Simulation summary

crystal, space group, system, theory, remark, result
nickelaustinite AsCaHNiO5, -, for T = 600 K, r²SCAN+U, -, "κ_L,a 2.1 W/(m K); lattice thermal conductivity along the b axis 1.9 W/(m K); lattice thermal conductivity κ_l in the c direction 2.4 W/(m K)"
monoclinic Ba4Mg2Sr3, C2/m, -, r²SCAN, -, hydrostatic bulk modulus 10.7 GPa
"Pt (110)/SrN2O6 (110), coincidence cell 2", -, -, r²SCAN+rVV10, -, shortest distance across the interface 2.11 angstrom; interface dipole barrier 0.468 eV
orthorhombic Mg3MoN4, Pmn21, "Fe-for-Mg substitution (Fe_{Mg}), 4b (0.25, 0.33, 0.5), μ_i set by the competing phases the host would decompose into", r²SCAN with HSE06 band edges, -, charge-state -2 formation energy (E_F at the VB maximum) 10.12 eV
cubic HNi3Si, Pm-3m, "double counting: fixed, bands: r2scan, kelvin: 600", r²SCAN+DMFT at 600 K with a fixed double counting, -, "magnetic-ion character at the poorer band edge in DMFT, set to 0 if gapless or if a wide band determines the gap 0.00 %"
trigonal CuIO6Sr, P-31c, -, PBEsol+DMFT, -, highest long-lived on-site d-electron moment in the paramagnetic (PM) phase 1.605 μ_B; maximum short-time (τ = 0) d-shell moment 1.691 μ_B
tetragonal Co4GaSi3Sr2, P4mm, -, r²SCAN, -, average volume per atom 16.9 Å³ per atom
orthorhombic HgSeTe2Zn2, C222, -, r²SCAN+SOC, doubtful: it includes the strain energy of another functional's geometry, formation energy per atom -0.36 eV atom⁻¹
CaZnHf2O6, Imm2, -, r²SCAN, -, effective mass of electrons 0.47 m_e
orthorhombic As2Rb8Te, Immm, -, HSE06, -, calculated band gap 0.84 eV
W (110)/rhombohedral perovskite-type LaAlO3 (10−14) interface, -, -, r²SCAN+rVV10 with HSE06 band edges, -, n-SBH 1.41 eV
Ba6Pd2Cu, C2/m, -, r²SCAN+rVV10, -, distance between the nearest barium and palladium atoms 3.13 angstrom; distance between the nearest barium and copper atoms 3.20 angstrom
amorphous BaO-doped SiO2 (17 mol% BaO), -, -, r²SCAN+rVV10, a learned potential made the glass; this method failed its lab check; its conductivities tend to be low, k_AF (T = 100 K) 0.360 W/(m K); k_AF (T = 150 K) 0.487 W/(m K); k_AF (T = 200 K) 0.578 W/(m K); k_AF (T = 250 K) 0.645 W/(m K); k_AF (T = 400 K) 0.767 W/(m K); k_AF (T = 500 K) 0.813 W/(m K)
orthorhombic LaPS, Pnma, -, r²SCAN shifted to the HSE06 gap, -, calculated energy difference ΔE (absorption onset minus band gap) 0.75 eV; threshold energy for direct absorption of 10 per micrometer 2.62 eV; direct-transition absorption coefficient α(589 nm) 5.2 per μm; ideal solar conversion efficiency of a 0.5 micron thick PV cell without phonon-assisted absorption 11.9 %
Hf2ZnC, R-3m, -, r²SCAN, -, real part of the dielectric constant at a wavelength of 633 nm -1.5; Im(ε) at 633 nm 12
cubic In3LuO6, Ia-3, -, HSE06, -, calculated band gap 3.17 eV
(110)-oriented tetragonal CrV5W4 surface, P4/mmm, 8.5 Å thick layer, r²SCAN, -, calculated band gap 0.00 eV
Ta2WNbC2, Pm, -, PET-OMat-S (machine-learned potential), -, average volume per atom 13.7 Å³ per atom
rhombohedral Cr4N5Zr, R-3m, -, r²SCAN, -, net spin moment 0.00 μB/atom
trigonal FeO6SbY, P312, -, r²SCAN+U, -, calculated band gap 0.60 eV
film of Hf0.8Zr0.2O1.22N0.52 on GaN, -, -, r²SCAN with hybrid band edges, a learned potential made the glass; this method failed a lab check: barrier for electrons, conduction band step from the semiconductor to the insulator 0.976 eV
(001)-oriented β′-MoO3 surface, -, "outermost layer a half-occupied layer of O, subsurface Mo2O3, O, O, Mo2O3 and 4 O", r²SCAN, -, Δz of surface O (positive away from the slab center) 0.14 angstrom
cubic Ba2BiO6Ru, Fm-3m, -, r²SCAN, -, average volume of barium atoms by Bader partitioning 23.3 Å3; average volume of bismuth atoms by Bader partitioning 15.6 Å3; average volume of ruthenium atoms by Bader partitioning 9.7 Å3; average volume of oxygen atoms by Bader partitioning 13.5 Å3
tetragonal CaGaGeRh2, P4/nmm, -, r²SCAN, -, density of electronic states at ε_F 0.39 per eV per atom